First-principles data

Crystal & Symmetry & Theory & Remark & Result \\
\hline
Li4Ba2TlBi3 & P-4m2, #115 & r2SCAN+rVV10 & - & calculated band gap with spin-orbit coupling 0.00 eV \\
BaCaAgBi & F-43m, #216 & r2SCAN+rVV10 & - & nearest neighbours (Ba–Bi) 3.47 Å; nearest neighbours (Ca–Ag) 3.47 Å \\
Mn2FeWO6 & P1 & r2SCAN+U and HSE06 & signs depend on the cell's orientation & piezoelectric stress coefficient (e11) -0.22 C/m²; piezoelectric stress coefficient (e12) 0.58 C/m²; piezoelectric stress coefficient (e13) -0.02 C/m²; piezoelectric stress coefficient (e14) 0.63 C/m²; piezoelectric stress coefficient (e15) -0.50 C/m²; piezoelectric stress coefficient (e16) 0.35 C/m² \\
CaZnVF6 & P-31c, #163 & r2SCAN+U & - & nearest neighbours (Zn–F) 2.03 Å; nearest neighbours (V–F) 2.08 Å; nearest neighbours (Ca–F) 2.28 Å \\